Simulation summary

According to r2SCAN+rVV10, Cs$_{2}$BaMn$_{4}$P$_{4}$ (#139) has a formation energy of -0.85 eV/atom.

At the PBEsol level, LaTeF (#194) shows a formation energy of -2.76 eV/atom.

According to r2SCAN + SOC, electrons in the conduction band of BiSb$_{3}$S$_{6}$ (#11) (remark: The undoped crystal's own electrons and holes change the coefficient by 10 μV/K or more up to 10¹⁸ per cm³ at 900 K, and the second set's often at heavier doping and lower temperature too. Those values hang on the gap, and on giving electrons and holes the same relaxation time. r2SCAN usually makes a gap too narrow. HSE06 gives these bands a gap of 1.24 eV) has a Seebeck coefficient at 300 K (doping 1e+18 per cm³) of -429 μV/K, a Seebeck coefficient at 300 K (doping 1e+19 per cm³) of -235 μV/K and a Seebeck coefficient at 300 K (doping 1e+20 per cm³) of -76 μV/K.

According to HISS, L21 GdAg$_{2}$In has a density of states within about 0.4 eV of the Fermi level of 0.281 states/eV per atom, a spin polarisation near the Fermi level of -12.26 % and a largest spin moment on one atom of 7.143 μB.